Simulation summary

| Crystal | Space group | Method | Remark | Result |
|---|---|---|---|---|
| Nb₄CN | P3̄m1 | DFT-r2SCAN | - | unit cell volume 83.39 Å³; number of atoms in the cell 6 |
| ThHfBr₈ | I4̄m2 | PET-MAD-S 1.6 (machine-learned potential) | - | unit cell volume 601.2 Å³; number of formula units Z 2 |
| RbKS3 | Cmc21 | DFT-PBEsol | - | unit cell volume (Z = 4) 550.9 Å³; volume per atom 27.55 Å³ |
| Fe₂NbV₃ | P4/mmm | DFT-PBEsol | - | unit cell volume 76.50 Å³; number of formula units Z 1 |
| Hf₆CN₅ | C2/m | DFT-PBEsol | - | unit cell volume 276.5 Å³; number of formula units Z 2 |
| SnPdCu₂ | Fm3̄m | DFT-PBEsol | - | unit cell volume 231.6 Å³; number of atoms in the cell 16 |
| GaBP₂ | P4̄m2 | DFT-r2SCAN | - | unit cell volume (Z = 1) 62.59 Å³ |
| Na14Cd2O9 | P-3 | DFT-r2SCAN | - | unit cell volume (25 atoms) 367.5 Å³; volume per atom 14.70 Å³ |
| NiCo₃B₄ | Pm | DFT-r2SCAN | - | unit cell volume (Z = 1) 61.20 Å³ |
| YAcNa₂Te₄ | P2/m | MS0 | - | unit cell volume 274.4 Å³; number of atoms in the cell 8; volume per atom 34.30 Å³ |
| Ta₄Ti₁₃O₄N₁₅ | P3̄m1 | DFT-r2SCAN | - | unit cell volume (36 atoms) 365.0 Å³; volume per atom 10.14 Å³ |
| Al₂ZnSe₄ | P4̄2m | DFT-PBEsol | - | unit cell volume 163.4 Å³; number of atoms in the cell 7; volume per atom 23.34 Å³ |
| Fe₂BeO₄ | Fd3̄m | PBE+U | - | unit cell volume (Z = 8) 537.0 Å³; volume per atom 9.590 Å³ |
| MgSiO₃ | C2/m | rigid-ion Morse (force field) | - | unit cell volume 203.0 Å³; number of atoms in the cell 20 |
| sinoite (Si₂N₂O) | - | DFT-PBE | - | unit cell volume (Z = 4) 245.6 Å³; volume per atom 12.28 Å³ |
| Ti₂WSi₂C₅ | R3m | DFT-PBEsol | - | unit cell volume (hexagonal axes, 30 atoms) 354.2 Å³; volume per atom 11.81 Å³ |
| NbAg | P4/nmm | MS-B86bl | - | unit cell volume (Z = 2) 70.97 Å³ |
| W₂TiCN₂ | P3m1 | BEEF-vdW | - | unit cell volume 62.06 Å³; number of atoms in the cell 6; volume per atom 10.34 Å³ |
| Zr₅HfC₃N₃ | Cm | PET-MAD-S 1.6 (machine-learned potential) | - | unit cell volume (24 atoms) 299.3 Å³; volume per atom 12.47 Å³ |
| Sn₄Cu₂AuCo | P3m1 | DFT-PBEsol | - | unit cell volume 149.6 Å³; number of atoms in the cell 8 |
| WMoSi2C4 | P3m1 | DFT-PBEsol | - | unit cell volume 90.97 Å³; number of formula units Z 1; volume per atom 11.37 Å³ |
| Ge₃N₄ | I4̄3d | DFT-r2SCAN | - | unit cell volume 315.3 Å³; number of atoms in the cell 28 |
| Fe3Si | Pm-3n | DFT-HSE06 | doubtful | unit cell volume (8 atoms) 97.20 Å³ |
| KAlTiO4 | I-4 | DFT-r2SCAN | - | unit cell volume (14 atoms) 243.9 Å³ |